First-principles data

La4FeSb2Se10 [Pbcm]
functional: r2SCAN+rVV10
total spin moment: 0.00 μB/formula unit